C14H14Cl2HgN2O (P-1) was studied in HSE06+D3, where its cell volume (Z = 2) equals 761.9 Å³. Within DFT (r2SCAN), Ca2Pd3Sb (R-3m) is found to have a cell volume (hexagonal axes, 18 atoms) of 363.9 Å³. Ag2CdS2Se2Si (C2) was studied in DFT (r2SCAN), where its cell volume equals 381.3 Å³ and its number of formula units Z equals 2. Within r²SCAN+rVV10, Ba2MnTe3 (Pnma) is found to have a cell volume of 871.7 Å³ and a number of atoms in the cell of 24. Mo2N5Ti2V (I4mm) was studied in RPBE, where its cell volume (20 atoms) equals 197.9 Å³. GaInSTe (R3m) was studied in r²SCAN+D3(BJ), where its cell volume (hexagonal axes) equals 341.5 Å³ and its number of formula units Z equals 3. CsLiS4Y2 (Cmcm) was studied in r²SCAN+rVV10, where its cell volume equals 783.4 Å³, its number of formula units Z equals 4 and its volume per atom equals 24.48 Å³. AuCu5Sn2 (Amm2) was studied in MACE-MPA-0 (machine-learned potential), where its cell volume equals 247.4 Å³ and its number of atoms in the cell equals 16.